Computed values

| formula | symmetry | system | method | result |
|---|---|---|---|---|
| Er2S3 | P21/m | - | DFT (r2SCAN) | volume 22.4 Å^3/atom |
| HfGeSe4 | Cmc21, No. 36 | - | r2SCAN+rVV10 | electron occupation of the 5d subshell per hafnium atom 2.9; electron occupation of the 4s subshell per germanium atom 1.5; Ge 4s-band center vs. VBM (occupied states) -8.23 eV; electron occupation of the 4p subshell per germanium atom 2.2; electron occupation of the 4p subshell per selenium atom 4.3; Se 4p-band center vs. VBM (occupied states) -3.31 eV |
| zirconium nitride Zr4N3 | C2/m, No. 12 | (100) surface, outermost layer half a plane of N, subsurface 2 Zr | DFT (r2SCAN) | E_vac − EF 4.76 eV |
| CaSiN2 | Pna21 | - | DFT (r2SCAN) | single-crystal elastic constant C11 200 GPa; single-crystal elastic constant C12 165 GPa; single-crystal elastic constant C13 35.0 GPa; single-crystal elastic constant C22 281 GPa; single-crystal elastic constant C23 131 GPa; single-crystal elastic constant C33 269 GPa |